Crystal & Symmetry & System & Theory & Remark & Result \\
\hline
FeGaIrO6 & P-31c & at 300 K & r2SCAN+U & - & phonon thermal conductivity in the a direction inside one 100 nm grain 4.4 W m⁻¹ K⁻¹; intragrain lattice thermal conductivity along b for a grain size of 100 nm 4.4 W m⁻¹ K⁻¹; single-grain lattice thermal conductivity κl (c axis, 100 nm grain) 3.7 W m⁻¹ K⁻¹ \\
ordered Cd0.5Zn0.5GeBi2 & I-4 & -4.5% biaxial strain in the (001) plane & MACE-MPA-0 (machine-learned potential) & without LO-TO splitting & highest phonon wavenumber at q = 0 (without LO–TO splitting) 171 cm⁻¹ \\
orthorhombic N2SiZn & - & - & r2SCAN meta-GGA & - & G 128 GPa; elastic modulus 319 GPa \\
Fe4MnRu & F-43m & - & r2SCAN meta-GGA & - & ħω_p (intraband, unscreened) 3.37 eV; total solar absorptance of an opaque surface 37 %; visible transmittance T_vis at a film thickness of 10 nm 16 %; average interband ε₂ between 800 and 2500 nm 59 \\
Nb5Sn & C2/m & - & r2SCAN meta-GGA & - & magnetic moment 0.00 Bohr magnetons per atom \\
F8Rb2Rh & C2/m & - & r2SCAN meta-GGA & - & E_hull 40 meV atom⁻¹; cohesive energy (E_coh) 3.29 eV per atom; crystal density 3.21 g/cc \\
Sr2InTaO6 & C2/m & Li on Sr's site & r2SCAN with HSE06 band edges & - & ε(0/1-) − Ev 1.06 eV; Ec − ε(0/1-) 4.67 eV \\
ordered Ba1.5Sr0.5CaTcO6 & P-4 & - & DFT (PBEsol) & - & mean atomic volume 14.0 A^3/atom \\
CaIr2Ga2 & I4/mmm & - & r2SCAN meta-GGA & metallic, and in good metals electrons carry most of the heat & bulk/shear modulus ratio 2.49; vl 4.20 km/s; transverse acoustic velocity 2.15 km/s; Debye velocity 2.41 km/s; Debye temperature θD 273 K; lower limit of lattice thermal conductivity 0.69 W m⁻¹ K⁻¹ \\
Ge4O9Sn & C2 & - & r2SCAN meta-GGA & - & Sn-projected ⟨ωph⟩ 95 cm⁻¹; Ge-projected ⟨ωph⟩ 292 cm⁻¹; O-projected ⟨ωph⟩ 479 cm⁻¹ \\
B2BiCa2Rh5 & P4/mbm & - & r2SCAN meta-GGA & - & absorptive part of the interband relative permittivity at 0.5 eV 49; absorptive part of the interband relative permittivity at 0.75 eV 48; absorptive part of the interband relative permittivity at 1 eV 29; absorptive part of the interband relative permittivity at 1.25 eV 20; absorptive part of the interband relative permittivity at 1.5 eV 20; absorptive part of the interband relative permittivity at 2 eV 19 \\
O6SbSr3 & R-3 & - & r2SCAN meta-GGA & - & Bader volume averaged over Sr sites 17.8 Å3; Bader volume averaged over Sb sites 9.1 Å3; Bader volume averaged over O sites 17.3 Å3 \\
CGd2N6Si4 & P2_1/c & - & r2SCAN meta-GGA & - & electron DOS mass mde 7.8 m₀; Nc at 300 K 5.5e+20 cm⁻³; separation between the lowest conduction band and the next one of the same spin 0.00 eV; hole effective mass 2.8 m₀; hole DOS effective mass 4.2 m₀; NV (300 K) 2.2e+20 cm⁻³ \\
LaO4Sb & C2/c & - & r2SCAN meta-GGA & - & bulk/shear modulus ratio 2.09; vl 5.87 km/s; transverse acoustic velocity 3.17 km/s; Debye velocity 3.54 km/s; Debye temperature θD 438 K; lower limit of lattice thermal conductivity 1.2 W m⁻¹ K⁻¹ \\
In3K2 & I4/mmm & - & r2SCAN meta-GGA & - & hole effective mass in the ab plane 0.84 m₀; mh* along c 0.35 m₀ \\
BrCl2LiSr & P2_1/m & - & r2SCAN+rVV10 & - & formation energy -2.40 eV per atom \\